Computed values

LiH (Fm-3m) by PET-OMAD-S (machine-learned potential) (remark: doubtful) => mean linear expansion coefficient α at 300 K 11.31 10⁻⁶/K, Grüneisen coefficient at a temperature of 300 K 0.454, C$_{p}$ at 300 K 27.64 J/(mol K), absolute entropy at 298.15 K 18.788 J/(mol K); vs experiment: linear thermal expansion coefficient = 36 10⁻⁶/K (NaCl type), heat capacity = 27.9 J/(mol K) (298.15 K), standard entropy = 20.01 J/(mol K) (298 K)
MgCdSe2 (P3m1) by PBEsol => lowest ω$_{opt}$(Γ) (< 0 if imaginary) 40.50 cm-1, mean linear expansion coefficient α at 300 K 3.511 10⁻⁶/K, CTE perpendicular to c at 300 K 4.408 10⁻⁶/K, linear thermal expansivity along c at 300 K 1.717 10⁻⁶/K, Grüneisen coefficient at a temperature of 300 K 0.364, C$_{p}$ at 300 K 94.32 J/(mol K)
TiLiAs (#62) by PBEsol, harmonic, at constant volume => harmonic lattice specific heat at 298 K computed with the PBEsol functional 63.6 J/(mol K)
IrScCu$_{2}$S$_{4}$ (#6), temperature: 300 by self-consistent phonons (a learned potential corrected by r2SCAN, on DFT's structure as the potential relaxed it when warm) => F$_{vib}$(300 K, SCPH, r2SCAN-corrected MLIP) -11.3 meV atom⁻¹, vibrational entropy at 300 K by SCPH in a potential corrected to r2SCAN 248.0 J/(mol K), σ^A (300 K, SCPH, r2SCAN-corrected MLIP, no zero-point motion) 0.33
GaRh$_{5}$Sc$_{2}$B$_{2}$ (#127) by PBEsol, quasi-harmonic to first order, at constant pressure, with the electrons' part, if any => PBEsol specific heat at constant pressure at 300 K 223 J/(mol K)
BiPdMg (#216) by PBEsol => lowest ω$_{opt}$(Γ) (< 0 if imaginary) 133.7 cm-1, mean linear expansion coefficient α at 300 K 13.02 10⁻⁶/K, Grüneisen coefficient at a temperature of 300 K 1.723, C$_{p}$ at 300 K 74.19 J/(mol K), absolute entropy at 298.15 K 119.13 J/(mol K)
AgPd$_{2}$Mg$_{3}$Sc$_{3}$ (#189) by a learned potential, harmonic, on a structure that the potential relaxed and DFT didn't => edge ratio ν$_{high}$/ν$_{low}$ of the lowest-lying vibrational band gap predicted by an ML potential (1 for a gapless spectrum) 1.12, zero-point energy from a machine-learned potential 29.7 meV atom⁻¹, vibrational entropy at 298 K from a machine-learning potential 321.3 J/(mol K)
CsCl-type MgY by PBEsol => mean linear expansion coefficient α at 300 K 14.05 10⁻⁶/K, Grüneisen coefficient at a temperature of 300 K 1.193, C$_{p}$ at 300 K 49.78 J/(mol K), absolute entropy at 298.15 K 73.66 J/(mol K)
rock-salt SrTe (Fm-3m) by PET-OMAD-S (machine-learned potential) => mean linear expansion coefficient α at 300 K 14.03 10⁻⁶/K, Grüneisen coefficient at a temperature of 300 K 1.231, C$_{p}$ at 300 K 49.70 J/(mol K), absolute entropy at 298.15 K 92.14 J/(mol K)
LuAcWO6 (P6322) by PET-MAD, harmonic (on a structure that the potential relaxed and DFT didn't) => edge ratio ν$_{high}$/ν$_{low}$ of the lowest-lying vibrational band gap predicted by an ML potential (1 for a gapless spectrum) 1.07, zero-point energy from a machine-learned potential 60.4 meV atom⁻¹, vibrational entropy at 298 K from a machine-learning potential 211.5 J/(mol K), constant-volume heat capacity C$_{V}$ at 298 K (MLIP, harmonic approximation) 177.3 J/(mol K)
CrGaF$_{6}$ (#148) by harmonic phonons (r2SCAN+U, with PBE+U's Born charges) => phonon entropy at 298 K calculated with r²SCAN+U 160.8 J/(mol K), lowest vibrational frequency among modes that double the unit cell (r2SCAN with Hubbard U, negative for an unstable mode) 92 cm-1, first phononic bandgap edge ratio f$_{upper}$/f$_{lower}$ from r2SCAN+U (1 when there is no gap) 1.05, highest zone-centre mode frequency from r²SCAN+U, neglecting LO–TO splitting 657 cm-1, lowest phonon frequency ω$_{min}$ in r2SCAN+U (negative if imaginary, otherwise set to 0) 0 cm-1, lowest optical phonon frequency at Γ from r2SCAN+U (negative if imaginary) 149 cm-1
Hg$_{2}$Ir (#123) by PET-OMAD-S (machine-learned potential) => absolute entropy at 298.15 K 138.00 J/(mol K)